DFT results

melt-quenched amorphous zirconium-aluminum-oxygen (18.2 at.% Zr, 18.2 at.% Al and 63.6 at.% O) | r2SCAN+rVV10 (remark: a learned potential made the glass) | vibrational entropy at 300 K 1.92 k_B per atom | zero-point energy 78.9 meV/atom
Ca8 Mn3 N8 (C2/m, monoclinic) | r²SCAN | energy above hull 39 meV/atom | cohesive energy 4.39 eV/atom | states at Fermi level 0.26 per eV per atom | unenhanced Sommerfeld coefficient 11.4 mJ/(mol K²) | density 3.25 g/cm³
Mo2 Nb3 W3 (Immm, orthorhombic) | r²SCAN | energy above hull 15 meV/atom | cohesive energy 6.89 eV/atom | states at Fermi level 0.46 per eV per atom | unenhanced Sommerfeld coefficient 8.64 mJ/(mol K²) | density 12.88 g/cm³ | formation energy with spin-orbit coupling -0.075 eV/atom
Ba1 O6 Pd1 Rh1 (P312, trigonal) | r²SCAN | isochoric heat capacity (50 K) 35.1 J/(mol K) | isochoric heat capacity (100 K) 73.8 J/(mol K) | isochoric heat capacity (200 K) 135.9 J/(mol K) | isochoric heat capacity (298 K) 171.9 J/(mol K) | isochoric heat capacity (600 K) 208.8 J/(mol K) | isochoric heat capacity (1000 K) 218.7 J/(mol K)
Al1 F1 O4 Se1 (C2/c, monoclinic) | r²SCAN | isochoric heat capacity (50 K) 14.0 J/(mol K) | isochoric heat capacity (100 K) 44.1 J/(mol K) | isochoric heat capacity (200 K) 92.4 J/(mol K) | isochoric heat capacity (298 K) 120.4 J/(mol K) | isochoric heat capacity (600 K) 155.4 J/(mol K) | isochoric heat capacity (1000 K) 167.3 J/(mol K)
C14 Ti2Ni3Si | r²SCAN | energy above hull 19 meV/atom | cohesive energy 5.30 eV/atom | states at Fermi level 0.86 per eV per atom | unenhanced Sommerfeld coefficient 12.18 mJ/(mol K²) | density 6.71 g/cm³
Pd1 Ta1 (P4/nmm, tetragonal) | PET-OMAD-S (machine-learned potential) | lowest optical phonon at the zone centre (negative if imaginary) 121.8 cm⁻¹ | mean linear thermal expansion coefficient at 300 K 7.910 10⁻⁶/K | mean Grüneisen parameter at 300 K 2.039 | heat capacity at constant pressure at 300 K 48.68 J/(mol K) | entropy at 298.15 K 74.32 J/(mol K)
Ir1 Rh4 Zr1 (P4/mmm, tetragonal) | a learned potential, quasi-harmonic to first order, at constant pressure, without any electrons' part, on a structure that the potential relaxed and DFT didn't | heat capacity at constant pressure at 300 K by a learned potential 143.4 J/(mol K)
WPtRh (I4mm) | PBEsol+DMFT | electronic heat capacity coefficient γ 5.748 mJ/(mol K²)
Al3 Pd2 Rh1 (P-3m1, trigonal) | PET-OMAD-S (machine-learned potential) | mean linear thermal expansion coefficient at 300 K 13.39 10⁻⁶/K | mean Grüneisen parameter at 300 K 2.427 | heat capacity at constant pressure at 300 K 141.66 J/(mol K) | entropy at 298.15 K 187.26 J/(mol K)
Fe1 Mn1 O6 Ti2 (P1, triclinic) | r2SCAN+U | vibrational entropy (50 K) 7 J/(mol K) | vibrational entropy (100 K) 35 J/(mol K) | vibrational entropy (200 K) 110 J/(mol K) | vibrational entropy (298 K) 179 J/(mol K) | vibrational entropy (600 K) 329 J/(mol K) | vibrational entropy (1000 K) 450 J/(mol K)
Ce2 Li6 N6 U1 (P-31m, trigonal) | r²SCAN | energy above hull 0.0 meV/atom | cohesive energy 4.60 eV/atom | states at Fermi level 0.48 per eV per atom | unenhanced Sommerfeld coefficient 17.1 mJ/(mol K²) | density 5.92 g/cm³ | formation energy with spin-orbit coupling -1.174 eV/atom
Ir1 La2 Rh3 Si4 (P-4m2, tetragonal) | r²SCAN | energy above hull 0.0 meV/atom | cohesive energy 6.13 eV/atom | states at Fermi level 0.47 per eV per atom | unenhanced Sommerfeld coefficient 11.2 mJ/(mol K²) | density 8.39 g/cm³ | formation energy with spin-orbit coupling -1.129 eV/atom
Mg3 Ni1 O4 (Pm-3m, cubic) | harmonic phonons in HSE06 (as a correction to r2SCAN's, with PBEsol+U's Born charges) | vibrational entropy at 298 K by HSE06 116.8 J/(mol K) | harmonic heat capacity at 298 K by HSE06 149.6 J/(mol K) | ratio of the lowest phonon gap's upper edge to its lower (1 if there is no gap) by HSE06 1 | highest phonon at Γ without the LO shift by HSE06 542 cm⁻¹ | most imaginary phonon (negative, or 0 if there is none) by HSE06 0 cm⁻¹ | lowest optical phonon at Γ (negative if imaginary) by HSE06 227 cm⁻¹
Au1 Sb2 Sc1 (P4/nmm, tetragonal) | r²SCAN | energy above hull 107 meV/atom | cohesive energy 3.64 eV/atom | states at Fermi level 0.29 per eV per atom | unenhanced Sommerfeld coefficient 2.72 mJ/(mol K²) | density 8.96 g/cm³ | formation energy with spin-orbit coupling -0.500 eV/atom
Co1 Rh5 (P4/mmm, tetragonal) | PBEsol+DMFT | electronic heat capacity coefficient γ 36.654 mJ/(mol K²)